- As1 Bi6 O12 [R$\bar{3}$, No. 148]: DFT-r2SCAN interband ε2 (3 eV) 0.50, interband ε2 (5 eV) 5.8
- Ga6 La2 Ni1(111) [Fm$\bar{3}$m, No. 225], 20.4 Å film: BEEF-vdW density of states within about 0.2 eV of the Fermi level 0.449 states/eV per atom
- KScMo2O8 [P-3m1]: DFT-r2SCAN electron density of states mass 2.6 m_e, effective density of conduction states at 300 K 1e+20 per cm³, distance to the next conduction band 0.00 eV, hole mass 3.5 m_e, hole density of states mass 8.9 m_e, effective density of valence states at 300 K 6.6e+20 per cm³
- Fe1 Ni3 [I4/mmm, No. 139]: PBEsol+SOC calculated band gap 0.00 eV
- La5Pd2Ge5 [C2/m]: DFT-r2SCAN mean Bader charge (La) 1.49 e, mean Bader charge (Pd) -0.92 e, mean Bader charge (Ge) -1.12 e
- Au1 Nb3 [P4/mmm, No. 123]: DFT-r2SCAN calculated band gap with spin-orbit coupling 0.00 eV; vs lab value: Au1 Nb3 (phase not stated): band gap 0 eV (a metal, no gap)
- Bi2 Cu1 K1 O2 Se2 [P$\bar{4}$m2, No. 115]: TASK (remark: doubtful) hole mass (harmonic mean over directions) 1.443 m_e
- Al9 Ca1 Ir2 [P6/mmm, No. 191]: DFT-r2SCAN absorption of a small sphere in water (400 to 700 nm) 8.6 μm²/μm³, absorption of a small sphere in water (700 to 1350 nm) 3.9 μm²/μm³
- Cu1 Ga1 Mg2 S4 [I$\bar{4}$2m, No. 121]: r2SCAN+rVV10 largest acousto-optic figure of merit for longitudinal sound 1.79 10⁻¹⁵ s³/kg, largest Brillouin figure n⁷p²/ρv 139 10⁻⁹ m² s/kg, change of the mean refractive index with pressure 0.94 10⁻³ per GPa, largest stress-optic coefficient 19.86 per TPa
- Al5 Nb2 Zn1 [P4/mmm, No. 123], spin-orbit: if heavy: DFT-r2SCAN phonon-limited resistivity at 300 K along the best direction in r2SCAN, with any correction for spin-orbit coupling 26.88 μΩ cm, ratio of the highest to the lowest resistivity by direction in r2SCAN, with any correction for spin-orbit coupling 1.56, phonon-limited resistivity at 77 K by Ziman's formula in r2SCAN, with any correction for spin-orbit coupling 3.02 μΩ cm, rise of the phonon-limited resistivity with temperature at 300 K in r2SCAN, with any correction for spin-orbit coupling 0.399 % per K, Drude lifetime of the electrons at 300 K in r2SCAN, with any correction for spin-orbit coupling 24.0 fs, plasma energy in r2SCAN, with any correction for spin-orbit coupling 2.58 eV
- CoPd2Al3 [P4/mmm], Ru substituting for Co, 1 in 4: SevenNet-l3i5 (machine-learned potential) substitution energy -0.30 eV
- NaCeCl4 [P-1]: r2SCAN+U energy above hull 26 meV/atom, density 3.10 g/cm³
- Ga2VMoO6 [C2/c], at 300 K: r2SCAN+U median free path (heat carriers) 93 nm, median speed (heat carriers) 3.1 km/s, median lifetime (heat carriers) 22 ps
- Mn2Pd5Cu [I4/mmm]: DFT-r2SCAN volume 14.5 Å³/atom
- As1 Cd1 P1 Si1 [Cc, No. 9], O$_{As}$ center, in the growth that favours it most: r2SCAN with HSE06 band edges formation energy with Fermi level at valence band top (charge +1) 1.44 eV, formation energy with Fermi level at valence band top (charge 0) 2.78 eV, formation energy with Fermi level at valence band top (charge -1) 3.81 eV, formation energy with Fermi level at valence band top (charge -2) 5.86 eV, formation energy with Fermi level at valence band top (charge -3) 7.67 eV
- C$_5$H$_6$AgNO$_3$ [P2$_1$, No. 4]: r2SCAN+rVV10 energy of formation -0.44 eV/atom
- AuSnTe4 [P2/m]: r2SCAN+rVV10 states at Fermi level with spin-orbit coupling 0.39 per eV per atom
- Zr3NbN3 [Cmcm]: r2SCAN+SOC energy of formation -1.60 eV/atom
- zirconium disulfide (0001) with a Zr$_2$Se (010) overlayer: r2SCAN+rVV10 shortest distance across 2.51 Å, interface dipole -1.63 eV
- N2 O1 Ta1 Y1 [P4mm, No. 99], at 10 GPa: MACE-MPA-0 (machine-learned potential) elastic constant C44 27.83 GPa, Poisson's ratio (Hill average) 0.364, longitudinal speed of sound in a polycrystal 5.191 km/s, transverse speed of sound in a polycrystal 2.403 km/s, elastic Debye temperature 343.0 K
- LaCu2B2C [I4/mmm]: WC density of states within about 0.2 eV of the Fermi level 0.426 states/eV per atom
- Pt2 Sc1 Sn1 [Cmcm, No. 63]: DFT-r2SCAN states at Fermi level with spin-orbit coupling 0.31 per eV per atom
- Cd2 Hg1 Te3 [Cmc2$_1$, No. 36], Te$_{i}$ center, in the growth that favours it most: r2SCAN+rVV10 with HSE06 band edges formation energy with Fermi level in mid gap 1.46 eV
- La2 O1 Se2 [Cmc2$_1$, No. 36]: r2SCAN+rVV10 energy of formation -2.85 eV/atom